Simulation summary

Within r2SCAN+rVV10 shifted to the HSE06 gap, C4H6S3 [P21/c] is found to have an E_onset (direct absorption, α = 1/μm) of 3.41 eV, a calculated blueshift of the absorption onset from the bandgap of 0.09 eV, an E_onset (direct absorption, α = 10/μm) of 3.55 eV, an optical absorption coefficient for vertical transitions at a wavelength of 589 nm of 0.00 per μm and a photovoltaic efficiency limit of a 0.5 μm film from direct optical transitions of 1.6 %.
The Te 3d5/2 XPS peak of Sb2 Se2 Te1 [R3m] was studied in HSE06, where its binding energy with respect to the top of the valence band equals 569.42 eV.
Within r2SCAN, the beryllium sulfide (11-20) surface [P63mc] (outermost layer BeS, subsurface BeS) is found to have a Be surface-atom displacement along the outward normal, referenced to the slab center of -0.38 angstrom and a S surface-atom displacement along the outward normal, referenced to the slab center of 0.08 angstrom.
Within r2SCAN, Ta3Mo2Fe [P4/mmm] is found to have a real permittivity ε′ at 633 nm of 1.7 and an imaginary relative permittivity (2nk) at 633 nm of 23.
Hf1 O14 Si3 Y4 [R-3m] was studied in SevenNet-0+D3(BJ) (machine-learned potential) (remark: without LO-TO splitting), where its highest phonon wavenumber at q = 0 (without LO–TO splitting) equals 793 cm-1.
Au3 Br2 Cs6 H1 [C2/m] was studied in r2SCAN+rVV10, where its energy above hull (E_hull) equals 82 meV atom⁻¹, its crystal binding energy relative to isolated atoms equals 2.60 eV atom⁻¹, its calculated density equals 4.89 g/cm^3 and its formation energy with SOC equals -0.782 eV atom⁻¹.
Au1 Cd1 Ni1 Sr1 [R3m] (+3% biaxial strain parallel to (11-20)) was studied in PBEsol, where its lowest zone-center optical phonon frequency (negative if imaginary) equals 65.27 cm-1.
Within r2SCAN+rVV10, Ba4Zr3PbO12 [Im-3m] (+0.8% uniaxial strain along [111]) is found to have a strain energy per atom of 0.640 meV atom⁻¹ and a σ (uniaxial, tension positive) of 1.716 GPa.
Within r2SCAN+rVV10, the Ni4 Rh1 (001) surface [I4/mmm] (8.7 Å thick layer) (remark: doubtful: it includes the strain energy of another functional's geometry) is found to have an E_surf of 2.90 J m-2.
Ba2ScZrO5F [P4mm] was studied in HSE06, where its net spin moment equals 0.00 μB per atom.
Al1 In6 N5 Sb2 [R3m] was studied in r2SCAN, where its density of electronic states g(E) within roughly 0.4 eV on either side of the Fermi level equals 0.167 states/eV per atom.
Within TM, a neutral vacancy on the Au sublattice in Au1 Pd2 Se3 [P-3m1] (periodic cell with 36 atoms) is found to have a density of electronic states g(E) within roughly 0.4 eV on either side of the Fermi level of 0.412 states/eV per atom.
The O self-interstitial in Si40N40O20 glass (at.%) (site average) was studied in HSE06 (remark: this method failed its lab check in oxides; a learned potential made the glass), where its transition level ε(0/-) measured from the VBM equals 1.96 eV, its transition level ε(0/-) measured down from the CBM equals 2.72 eV, its transition level ε(-/2-) measured from the VBM equals 1.61 eV, its transition level ε(-/2-) measured down from the CBM equals 3.07 eV, its transition level ε(0/2-) measured from the VBM equals 1.79 eV and its transition level ε(0/2-) measured down from the CBM equals 2.90 eV.
Ga0.8125In0.1875Sb/AlSb0.75As0.25, (001) orientation, at the in-plane lattice constant of GaSb was studied in HSE06 + SOC, where its CBM of the second layer relative to the first layer equals 0.348 eV, its VBM of the first layer relative to the second layer equals 0.608 eV, its calculated band gap of the first layer equals 0.425 eV and its calculated band gap of the second layer equals 1.380 eV.
Within r2SCAN, Li2RuZnC6N6 [Fm-3m] is found to have an electron band mass of 0.82 m_0.
Ce1 Os2 [Fd-3m] was studied in r2SCAN, where its optical reflectivity R at 450 nm equals 61 %, its optical reflectivity R at 550 nm equals 58 %, its optical reflectivity R at 633 nm equals 60 % and its optical reflectivity R at 650 nm equals 62 %.